WMoNiP3 [C2/m] | DFT-r2SCAN | magnetic moment: 0.00 μB/formula unit
Y2Au6Cd [I4/mmm] | DFT-PBEsol | magnetic moment: 0.00 μB/formula unit
Mn3GeO8 [Cmmm] | DFT-HSE06 | magnetic moment: 0.00 μB/formula unit
orthorhombic Cs2Hg3Te4 [Ibam] | r2SCAN+rVV10 | magnetic moment: 0.00 μB/formula unit